Computed values

According to r²SCAN, cubic SrYPd4 (space group F-43m) has an electronic DOS at the Fermi energy of 0.57 per eV per atom.
According to HSE, orthorhombic CsK3Cl4 (space group Cmmm) (+4.5% biaxial strain in the (010) plane) (remark: without LO-TO splitting) has a maximum zone-center phonon frequency (no LO-TO splitting) of 159 cm-1.
According to GGA-PBEsol, monoclinic BaSr2CaTe4 (space group P2/m) (+1% biaxial strain in the (100) plane) has a calculated Eg^dir of 1.440 eV.
At the r2SCAN+U level, triclinic Ag3CoBr2Cl6 (space group P-1) shows a site-resolved magnetic moment (Co) of 2.66 μB and a site-resolved magnetic moment (Br) of 0.04 μB.